Simulation summary

According to r2SCAN+rVV10, a Mg₄TeSe₃(101̄16) slab in R3m, No. 160 (outermost layer Mg₄TeSe₃, subsurface Mg₄TeSe₃, from the bulk band edges) has a surface electron affinity of 3.35 eV.